Calculated properties

Formula, Symmetry, Case, Method, Mean biaxial stress (tension positive) [GPa]
Zn7Cu, Fmmm, -1.5% biaxial strain in the (010) plane, r²SCAN, -1.884